DFT results

Compound & Space group & Functional & Result \\
\hline
monoclinic Li(H$_2$SeO$_3$)(HSeO$_3$) & Pc, #7 & vdW-DF2 & cell volume 282.2 Å³; number of formula units Z 2 \\
tetragonal SrCaNi$_2$H$_6$ & P4/nmm, #129 & DFT (r2SCAN) & unit cell volume 186.2 Å³; number of formula units Z 2 \\
cubic NiSn & P2$_1$3, #198 & DFT (r2SCAN) & cell volume 128.5 Å³; number of formula units Z 4 \\
Ti2TaIr & P42/mmc & PET-MAD-S 1.6 (machine-learned potential) & conventional cell volume 129.3 Å³; number of formula units Z 2; volume per atom 16.16 Å³ \\
chalcopyrite CuGaS2 & I-42d & hybrid DFT (HSE06) & volume of the conventional unit cell 303.0 Å³; number of formula units Z 4 \\
cubic Pb$_2$Zr$_2$O$_7$ & Fd$\bar{3}$m, #227 & DFT (r2SCAN) & conventional cell volume (Z = 8) 1234 Å³ \\
cubic LiTiPdIn & F$\bar{4}$3m, #216 & SCAN & unit-cell volume 249.5 Å³; number of atoms in the cell 16 \\
tetragonal Al$_4$As$_2$PSb & I$\bar{4}$, #82 & MS1 & volume of the conventional unit cell (16 atoms) 384.6 Å³ \\